KCaBi [P4/nmm]; DFT-PBEsol; volume of the unit cell 238.1 Å³; number of atoms in the cell 6
Na2LiInBr2Cl4 [P1]; DFT-PBEsol; unit cell volume (Z = 1) 264.2 Å³
ThTlTe2Br [P2_1/m]; DFT-PBEsol; unit cell volume 380.6 Å³; number of atoms in the cell 10
m-zirconia; r2SCAN+rVV10; unit cell volume 140.2 Å³; number of formula units Z 4
Al3GaN4 [Amm2]; hybrid DFT (HSE06); unit-cell volume 177.1 Å³; number of formula units Z 2
ZnHg4SSe4 [Imm2]; PET-MAD-S 1.6 (machine-learned potential); conventional cell volume (20 atoms) 549.2 Å³
Ba8Sr2AgAu3O16 [P-4m2]; DFT (r2SCAN); unit cell volume 511.5 Å³; number of atoms in the cell 30
Pd2InPb3 [Fmm2]; MACE-MPA-0 (machine-learned potential); unit cell volume (Z = 4) 563.8 Å³
BaB2S4 [Cc]; r2SCAN+rVV10; unit cell volume 586.9 Å³; number of atoms in the cell 28; volume per atom 20.96 Å³
indium nitride (InN) [P6_3/mmc]; DFT (LDA); unit cell volume 50.48 Å³; number of formula units Z 2
BaPdSn2 [Cmcm]; DFT (r2SCAN); unit cell volume (16 atoms) 449.6 Å³
Gd3HgB [Pm-3m]; DFT (r2SCAN); volume of the conventional unit cell (5 atoms) 130.1 Å³
Al3BP3As [Pmm2]; HSE03+SOC; volume of the unit cell (Z = 2) 299.5 Å³
KMnGa2As [P4/nmm]; DFT-PBE; unit cell volume (Z = 2) 218.1 Å³
Pt6CuSb [I4/mmm]; DFT-PBEsol; unit cell volume 244.1 Å³; number of formula units Z 2; volume per atom 15.25 Å³
beta-lead dioxide [P4_2/mnm]; DFT-PBEsol; unit cell volume 85.29 Å³; number of formula units Z 2